DFT results

DFT-r2SCAN predicts that Ga2Al3P5 [R3m, no. 160] has a lowest zone-center optical phonon frequency (negative if imaginary) of 68.71 cm⁻¹, a mean electronic dielectric constant ε∞ of 8.100, a polarization-averaged long-wavelength refractive index of 2.846 and a birefringence (ne − no) of -0.018.
DFT-r2SCAN predicts that Ta4CuGe [P4/mcc, no. 124] has an interband contribution to ε2 at 3 eV of 17 and an interband contribution to ε2 at 5 eV of 11.
DFT-r2SCAN predicts that Ba2AgSbO6 [I4/m, no. 87] has a K0 of 113 GPa.
DFT-r2SCAN predicts that orthorhombic Bi2WO6 [Pca2_1, no. 29] has a single-axis rms displacement u_rms (Bi, 298 K) of 0.084 Å, a single-axis rms displacement u_rms (W, 298 K) of 0.062 Å and a single-axis rms displacement u_rms (O, 298 K) of 0.096 Å.